At the PET-OMat-S (machine-learned potential) level, Pd4InGa5 (Cm) shows a unit-cell volume of 352.5 Å³ and a number of formula units Z of 2. At the r²SCAN+U level, BiCoRuO<sub>6</sub> (P312, no. 149) shows a unit cell volume of 104.6 Å³ and a number of atoms in the cell of 9.